DFT results

Cs₃SrAs₂O₆ (P3̄m1); r2SCAN; resistivity × MFP, worst axis: 109 ×10⁻¹⁶ Ω m²; degree of spin polarization of the current: -100 %
CeSi (Pnma); r2SCAN; resistivity × MFP, worst axis: 27.0 ×10⁻¹⁶ Ω m²; degree of spin polarization of the current: -39 %
Au₃Zn₁₃ (Amm2); r2SCAN; resistivity × MFP, worst axis: 10.6 ×10⁻¹⁶ Ω m²
Ba₂Pd₃PtAs₄ (P4̄m2); r2SCAN; resistivity × MFP, worst axis: 144 ×10⁻¹⁶ Ω m²
Co₃Al₃Si (R3̄m); r2SCAN; resistivity × MFP, worst axis: 10.8 ×10⁻¹⁶ Ω m²; degree of spin polarization of the current: 28 %
Y₄Pd₁₅Sn (P4/mmm); r2SCAN; resistivity × MFP, worst axis: 39.7 ×10⁻¹⁶ Ω m²
SrMg₃Cu₂ (P6/mmm); r2SCAN; resistivity × MFP, worst axis: 21.5 ×10⁻¹⁶ Ω m²
Pd₁₂CuAl₃ (P4/mmm); r2SCAN; resistivity × MFP, worst axis: 15.3 ×10⁻¹⁶ Ω m²
Zr₄RhCd (P4/mmm); r2SCAN; resistivity × MFP, worst axis: 34.0 ×10⁻¹⁶ Ω m²
Ta5W4Fe (P4/mmm); r2SCAN; resistivity × MFP, worst axis: 20.4 ×10⁻¹⁶ Ω m²
Ag₇ScF₁₂ (R3̄); r2SCAN; resistivity × MFP, worst axis: 806 ×10⁻¹⁶ Ω m²; degree of spin polarization of the current: -100 %
Hf₄Ru₃Rh (I4/mmm); r2SCAN; resistivity × MFP, worst axis: 20.9 ×10⁻¹⁶ Ω m²
Co₅Ni (P6̄2m); r2SCAN; resistivity × MFP, worst axis: 7.86 ×10⁻¹⁶ Ω m²; degree of spin polarization of the current: 61 %
MgRu₂As₂ (I4/mmm); r2SCAN; resistivity × MFP, worst axis: 21.2 ×10⁻¹⁶ Ω m²
CeCoIn₅ (P4/mmm); r2SCAN; resistivity × MFP, worst axis: 26.8 ×10⁻¹⁶ Ω m²
Hf₅Si₄ (P6₃/mcm); r2SCAN; resistivity × MFP, worst axis: 31.7 ×10⁻¹⁶ Ω m²
BaYPt₂Ga₂ (P3̄m1); r2SCAN; resistivity × MFP, worst axis: 40.8 ×10⁻¹⁶ Ω m²
V5SiB2 (I4/mcm); r2SCAN; resistivity × MFP, worst axis: 17.8 ×10⁻¹⁶ Ω m²
YNiC₂ (Amm2); r2SCAN; resistivity × MFP, worst axis: 61.2 ×10⁻¹⁶ Ω m²
SrIr₂Ga₂B (P4/mmm); r2SCAN; resistivity × MFP, worst axis: 20.3 ×10⁻¹⁶ Ω m²
Ce2OsN3 (Immm); r2SCAN; resistivity × MFP, worst axis: 203 ×10⁻¹⁶ Ω m²
Ca₃IrSi₃ (Cmcm); r2SCAN; resistivity × MFP, worst axis: 81.2 ×10⁻¹⁶ Ω m²
Mg₂Ga₆Sn (Imm2); r2SCAN; resistivity × MFP, worst axis: 18.7 ×10⁻¹⁶ Ω m²
LaCu₆ (Pnma); r2SCAN; resistivity × MFP, worst axis: 21.2 ×10⁻¹⁶ Ω m²